Simulation summary

cubic aluminum phosphide, bands: hse06, direction: fastest, kelvin: 300, field: 100, length: 50, mass: 0.395; ensemble Monte Carlo (on r2SCAN's valleys corrected by HSE06, with an input set by hand) (remark: with an input chosen by hand); peak drift velocity vp of electrons: 1.31 10⁷ cm/s; electric field to reach 90% of the maximum electron drift velocity: 100 kV/cm; drop in electron drift velocity from its peak to its value at twice the peak field: 13 %; electron drift velocity vd at E = 100 kV/cm: 1.18 10⁷ cm/s; average energy per electron in an electric field of 100 kV/cm: 0.099 eV; mean electron velocity over the first 50 nm of travel (E = 100 kV/cm): 1.13 10⁷ cm/s